{"compound": "LiTbMgWN4", "space_group": "Pc", "method": "r2SCAN meta-GGA", "cell volume (16 atoms) [Å³]": 223.0}